{"compound": "CsCu3S3", "space_group": "Pm-3n", "method": "r²SCAN", "difference in %R between polarizations (λ = 633 nm) [points]": 0, "average interband ε2 from 800 to 2500 nm": 14.0, "spectrally averaged (700–1350 nm) volume-normalised absorption of a small nanosphere in water [μm² per μm³]": 29.1, "spectrally averaged (400–700 nm) volume-normalised absorption of a small nanosphere in water [μm² per μm³]": 10.3}
{"compound": "Ba7Bi8O24", "space_group": "R32", "method": "r²SCAN", "difference in %R between polarizations (λ = 633 nm) [points]": 0, "average interband ε2 from 800 to 2500 nm": 1.9, "spectrally averaged (700–1350 nm) volume-normalised absorption of a small nanosphere in water [μm² per μm³]": 35.3, "spectrally averaged (400–700 nm) volume-normalised absorption of a small nanosphere in water [μm² per μm³]": 8.5}